Task: estimate the HSE result for In(TeO₃)F in #14.
Answer: computed energy band gap 4.86 eV

Task: estimate the HSE result for Li₆VO₅Cl in #216.
Answer: computed energy band gap 5.02 eV

Q: What does r2SCANh give for BiScS₃ in #62?
A: The computed energy band gap is 2.45 eV.

Task: estimate the HSE result for Pd₂PtPb in #123.
Answer: computed energy band gap 0.00 eV

Task: estimate the RPBE result for Na₂Mg(CO₃)₂ in #148.
Answer: computed energy band gap 4.51 eV

Q: What does HSE give for MnMoN2 in P63/mmc?
A: The computed energy band gap is 1.25 eV.

Q: What does HSE give for In₂Al₂N₃As in #160?
A: The computed energy band gap is 0.00 eV.

Q: What does r²SCAN give for LiMn₅CoP₄ in #38?
A: The computed energy band gap is 0.00 eV.